DFT results

Calculations on tetragonal InAlAgLiS4 (I-4, no. 82) ([001], [100] shear strain component = +0.75%) with GW (G0W0 from HSE06) yield a calculated min. direct gap of 3.646 eV. Calculations on triclinic Na2H4Te2O7 (P-1, no. 2) with r²SCAN yield a bulk modulus B of 22 GPa. Calculations on hydrogen in an interstitial position (H_i) in triclinic BaAl2P4O14 (P-1, no. 2) (growth conditions most conducive to defect formation) with r2SCAN with HSE06 band edges yield a formation energy with the Fermi level at midgap of 1.72 eV. With r2SCAN+rVV10, we obtain for amorphous Sb50As11Se39 (remark: a learned potential made the glass) an average As Born effective charge Z* of -0.70 e, an average Sb Born effective charge Z* of 2.07 e and an average Se Born effective charge Z* of -2.46 e. Calculations on In on Ga's site next to a vacancy of Ga in β-Ga2O3 (C2/m) with HSE (remark: In_Ga–v_Ga can rearrange into a lower defect; v_Ga can rearrange into a lower defect) yield an E_bind for (In_Ga–V_Ga)[0] from In_Ga[0] + V_Ga[0] (positive means attraction) of 0.00 eV and an E_bind for (In_Ga–V_Ga)[-] from In_Ga[0] + V_Ga[-] (positive means attraction) of 0.20 eV. With r²SCAN, we obtain for cubic Pt4Mg3B3 (I-43d, no. 220) an absorption cross section per unit volume of a small sphere in water from 400 to 700 nm of 13 μm²/μm³ and an absorption cross section per unit volume of a small sphere in water from 700 to 1350 nm of 4.4 μm²/μm³. Calculations on tetragonal Al3AgPd12 (P4/mmm, no. 123) with r²SCAN yield a ħω_p of 4.08 eV, an rms Fermi velocity ⟨v_F²⟩^(1/2) of 3.48 ×10⁵ m/s, a ρ_0 × λ of 12.6 ×10⁻¹⁶ Ω m², an ω_p,min of 3.84 eV, a ħω_p (max) of 4.19 eV and a ρλ product along the best axis of 11.9 ×10⁻¹⁶ Ω m². With r2SCAN+rVV10 with HSE06 band edges, we obtain for calcium selenide (100)/cubic germanium telluride (100) a ΔE_v (CaSe relative to GeTe) of -1.62 eV and a ΔE_c (CaSe relative to GeTe) of 0.949 eV. With r2SCAN+SOC, we obtain for tetragonal Nb3P2 (P4/mbm, no. 127) a cell volume per atom of 15.5 Å³ per atom. With r²SCAN, we obtain for monoclinic Sn2Au3Sr (C2/m, no. 12) a reflectivity (450 nm) of 61 %, a reflectivity (550 nm) of 61 %, a reflectivity (633 nm) of 63 % and a reflectivity (650 nm) of 64 %. With r2SCAN+rVV10 shifted to the HSE06 gap, we obtain for TlRuO3 (R-3) a calculated offset of the absorption onset above the band gap of 0.20 eV, a direct absorption onset at α = 10 μm⁻¹ of 1.63 eV, a 589 nm absorption coefficient due to k-conserving transitions of 63 per μm and an ideal solar cell efficiency for a 0.5 μm thick absorber with direct absorption only of 25.8 %. Calculations on the (1 0 0) surface of orthorhombic BaY2O4 (barium yttrium oxide) (Pnma, no. 62) (half a layer of Ba termination above O) with r²SCAN yield a change in distance of the outermost Ba atoms from the slab midplane on relaxation of -0.10 angstrom. With r2SCAN+U, we obtain for tetragonal FeCaTl2F6 (I4/mmm, no. 139) a magnetic polarization J of 0.29 T. With r²SCAN, we obtain for tetragonal RhAlO4 (I41md, no. 109) a ħω_p of 0.71 eV, an rms Fermi velocity ⟨v_F²⟩^(1/2) of 1.15 ×10⁵ m/s, a ρ_0 × λ of 123 ×10⁻¹⁶ Ω m², an ω_p,min of 0.57 eV, a ħω_p (max) of 0.78 eV and a ρλ product along the best axis of 110 ×10⁻¹⁶ Ω m². With r2SCAN+rVV10, we obtain for monoclinic RhTa2Se6 (C2/m, no. 12) a second-order elastic constant C46 of 15.0 GPa. With r2SCAN+rVV10, we obtain for monoclinic MoRbCsSeS2 (C2/m, no. 12) a net magnetization of 0.00 μB/atom. With r2SCAN+rVV10, we obtain for monoclinic C7H6ClN5Zn (Cc, no. 9) a ΔE(VB1–VB2) of 0.33 eV. With r2SCAN+rVV10, we obtain for amorphous Al49Si28Hf23 oxide (remark: a learned potential made the glass) a mass per unit volume of 4.48 g/cm^3. With r²SCAN, we obtain for K2In2RuO6 (C2/m) a net magnetization of 0.18 μB/atom. Calculations on As substituting for Te (site 4 of 4) in Cd5HgS2Te4 (P3m1) (1 in 12) with r²SCAN yield a substitution energy E_sub of 1.17 eV. Calculations on rhombohedral Sr2AmP2O8 (R-3m, no. 166) with r²SCAN yield a cell volume per atom of 12.9 Å³ per atom. Calculations on monoclinic CoHg2Br6 (C2/c, no. 15) with r2SCAN+U+rVV10 yield a cell volume per atom of 30.7 Å³ per atom. With r²SCAN, we obtain for cubic Cu4RhZr (F-43m, no. 216) a zirconium 4d density of states at the Fermi energy per eV per zirconium atom of 1.52, a rhodium 4d density of states at the Fermi energy per eV per rhodium atom of 0.54 and a copper 3d density of states at the Fermi energy per eV per copper atom of 0.24. With r2SCAN+U, we obtain for rhombohedral NiTi4P6O24 (R-3, no. 148) an average frequency weighted by the Ni partial VDOS of 179 cm-1, an average frequency weighted by the Ti partial VDOS of 336 cm-1, an average frequency weighted by the P partial VDOS of 644 cm-1 and an average frequency weighted by the O partial VDOS of 512 cm-1.